First-principles data

Calculations on Y5Ag2Bi [I4/mcm] with DFT-r2SCAN yield an electron count per formula unit in the interstitial region of 0.33.

Calculations on Li2Ca3N6 [Pmma] with DFT-r2SCAN yield an electron count per formula unit in the interstitial region of 0.37.

With r²SCAN+rVV10, we obtain for Sr8N4S [F-43m] an electron count per formula unit in the interstitial region of 0.76.

Calculations on LaY3 [Cmcm] with DFT-r2SCAN yield an electron count per formula unit in the interstitial region of 0.19.

Calculations on Hf3ZrRu2 [P4/mmm] with DFT-r2SCAN yield an electron count per formula unit in the interstitial region of 0.09.

Calculations on K8PuO6 [R-3] with r²SCAN+rVV10 yield an electron count per formula unit in the interstitial region of 0.62.

With r²SCAN+rVV10, we obtain for Ba6SbS4 [Cmcm] an electron count per formula unit in the interstitial region of 0.15.

Calculations on Sc5Zn2Sb [I4/mcm] with DFT-r2SCAN yield an electron count per formula unit in the interstitial region of 0.31.

With DFT-r2SCAN, we obtain for La4PdZn [F-43m] an electron count per formula unit in the interstitial region of 0.02.

With DFT-r2SCAN, we obtain for Mg14MnZn [P-6m2] an electron count per formula unit in the interstitial region of 1.71.

Calculations on Y5Cu2Al [I4/mcm] with DFT-r2SCAN yield an electron count per formula unit in the interstitial region of 0.11.

Calculations on Y3Sc7 [C2/m] with DFT-r2SCAN yield an electron count per formula unit in the interstitial region of 0.25.

With DFT-r2SCAN, we obtain for ScHf3Cu2 [P4mm] an electron count per formula unit in the interstitial region of 0.25.

With DFT-r2SCAN, we obtain for La2Mg6Ag [C2/m] an electron count per formula unit in the interstitial region of 0.51.

Calculations on Ba8Pt3Au [R-3m] with r²SCAN+rVV10 yield an electron count per formula unit in the interstitial region of 0.03.

With DFT-r2SCAN, we obtain for Sr5Si2P [I4/mcm] an electron count per formula unit in the interstitial region of 0.34.

Calculations on Ba6PS4 [Cmcm] with r²SCAN+rVV10 yield an electron count per formula unit in the interstitial region of 0.12.

With DFT-r2SCAN, we obtain for Ba6In2O [Fm-3m] an electron count per formula unit in the interstitial region of 0.37.

With DFT-r2SCAN, we obtain for Sc8C3O [R-3m] an electron count per formula unit in the interstitial region of 2.46.